[DFT-r2SCAN] barium molybdenum nitride (Ba2Mo2N5) [C2/m, monoclinic]: states at the Fermi level = 0.11 per eV per atom
[DFT-r2SCAN] intermetallic PdCu6Zn2 [C2/m, monoclinic]: states at the Fermi level = 0.28 per eV per atom
[DFT-r2SCAN] manganese silicide (Mn3Si5) [P-4n2, tetragonal]: states at the Fermi level = 0.38 per eV per atom
[DFT-r2SCAN] intermetallic LiScAgIn [F-43m, cubic]: states at the Fermi level = 0.15 per eV per atom
[r2SCAN+rVV10] barium tantalum sulfide (Ba2TaS4) [I4/mmm, tetragonal]: states at the Fermi level = 0.28 per eV per atom
[DFT-r2SCAN] V2Mo4Ga3C3 [C2/c]: states at the Fermi level = 0.61 per eV per atom
[DFT-r2SCAN] intermetallic PtAu5 [Cmmm, orthorhombic]: states at the Fermi level = 0.29 per eV per atom
[DFT-r2SCAN] scandium palladium carbide (Sc3PdC4) [Immm, orthorhombic]: states at the Fermi level = 0.25 per eV per atom
[DFT-r2SCAN] intermetallic CaNiRh2Ga4 [R-3m, rhombohedral]: states at the Fermi level = 0.49 per eV per atom
[DFT-r2SCAN] intermetallic Y3Au4Al2 [Amm2, orthorhombic]: states at the Fermi level = 0.68 per eV per atom
[DFT-r2SCAN] LaYIr2B2N2 [P4mm, tetragonal]: states at the Fermi level = 0.21 per eV per atom
[DFT-r2SCAN] lutetium ruthenium germanide (Lu3Ru2Ge3) [Cmcm, orthorhombic]: states at the Fermi level = 0.33 per eV per atom
[DFT-r2SCAN] chromium gallium nitride (Cr3GaN) [P-4m2, tetragonal]: states at the Fermi level = 0.48 per eV per atom
[DFT-r2SCAN] intermetallic Sr3Pd8In [R3m, rhombohedral]: states at the Fermi level = 0.38 per eV per atom
[DFT-r2SCAN] intermetallic La2Cu4ZnGa3 [P-4m2, tetragonal]: states at the Fermi level = 0.69 per eV per atom
[DFT-r2SCAN] intermetallic MgZr5Rh6 [Immm, orthorhombic]: states at the Fermi level = 0.69 per eV per atom
[r2SCAN+rVV10] sodium manganese tin selenide (Na3MnSn3Se8) [R-3m, rhombohedral]: states at the Fermi level = 0.27 per eV per atom
[DFT-r2SCAN] C14 YOs2 [P63/mmc, hexagonal]: states at the Fermi level = 1.00 per eV per atom
[DFT-r2SCAN] intermetallic Ag5Au2 [C2/c, monoclinic]: states at the Fermi level = 0.27 per eV per atom
[DFT-r2SCAN] Cu3InCr8S16 [R3m]: states at the Fermi level = 0.29 per eV per atom
[DFT-r2SCAN] intermetallic BaTl3 [Cmcm, orthorhombic]: states at the Fermi level = 0.55 per eV per atom
[r2SCAN+U] barium yttrium nickel oxide (BaYNiO4) [I4mm, tetragonal]: states at the Fermi level = 0.15 per eV per atom
[DFT-r2SCAN] intermetallic Ta3V2W4 [P-3m1, trigonal]: states at the Fermi level = 0.88 per eV per atom
[DFT-r2SCAN] intermetallic Sc2Pd2Ag [P4/mbm, tetragonal]: states at the Fermi level = 0.71 per eV per atom